DFT results

Within r2SCAN, trigonal PtRu$_{2}$O$_{6}$ [No. 164] is found to have a m$_{n}$* parallel to the (001) plane of 2.6 mₑ and a m$_{e}$*[001] of 0.99 mₑ.
monoclinic MgSO$_{3}$ [No. 14] was studied in r2SCAN, where its electron mass 3° off the a-axis equals 2.4 mₑ, its m$_{e}$* along b equals 5.2 mₑ and its electron effective mass at 3° from the normal to the ab plane equals 12 mₑ.
Within r2SCAN, Na2CdCl4 [Pbam] is found to have a m$_{e}$*[001] of 0.40 mₑ, a m$_{e}$* along b of 0.46 mₑ and an electron effective mass along [100] of 0.50 mₑ.
Zr2Ni2AlBi [I-42d] was studied in r2SCAN, where its m$_{n}$* parallel to the (001) plane equals 0.58 mₑ and its m$_{e}$*[001] equals 0.98 mₑ.
Within r2SCAN, trigonal KHoCr$_{2}$O$_{8}$ [No. 164] is found to have a m$_{n}$* parallel to the (001) plane of 1.8 mₑ and a m$_{e}$*[001] of 12 mₑ.
monoclinic C$_{12}$H$_{18}$O$_{5}$ [No. 7] was studied in r²SCAN+rVV10, where its electron effective mass at 8° from the normal to the bc plane equals 3.5 mₑ and its conduction-band effective mass at 8° from the c axis equals 14 mₑ.
Cs3LiPu2S6 [C2/m] was studied in r²SCAN+rVV10, where its electron effective mass along [100] equals 7.7 mₑ and its m$_{e}$* along b equals 11 mₑ.
Within r²SCAN+U, In2CrF6 [P-1] is found to have an electron mass 23° off the a-axis of 0.70 mₑ, an electron effective mass m* along a direction tilted 17° from the reciprocal axis b* of 0.92 mₑ and an electron effective mass at 22° from the normal to the ab plane of 2.1 mₑ.
trigonal CsMgCoH$_{6}$ [No. 149] was studied in r2SCAN, where its m$_{n}$* parallel to the (001) plane equals 1.1 mₑ and its m$_{e}$*[001] equals 1.3 mₑ.
Within r2SCAN, orthorhombic K$_{2}$SbF$_{5}$ [No. 63] is found to have a m$_{e}$*[001] of 0.90 mₑ, an electron effective mass along [100] of 1.4 mₑ and a m$_{e}$* along b of 1.8 mₑ.
Within r2SCAN, tetragonal CaB$_{2}$C$_{2}$ [No. 140] is found to have a m$_{n}$* parallel to the (001) plane of 0.59 mₑ and a m$_{e}$*[001] of 0.61 mₑ.
CuInTeS [I212121] was studied in r²SCAN+rVV10, where its electron effective mass along [100] equals 0.067 mₑ, its m$_{e}$* along b equals 0.070 mₑ and its m$_{e}$*[001] equals 0.075 mₑ.